Computed values

Compound	Space group	Case	Method	Result
Nb9O21(PO4)	I-4	electrons	r2SCAN with spin–orbit coupling	maximum power factor divided by relaxation time at 300 K 16 ×10¹⁰ W/(m K² s); maximum power factor divided by relaxation time at 600 K 20 ×10¹⁰ W/(m K² s); maximum power factor divided by relaxation time at 900 K 25 ×10¹⁰ W/(m K² s)
Co3NiGeSi3	R3	-	DFT (LDA)	density of states within about 0.2 eV of the Fermi energy 0.394 states/eV per atom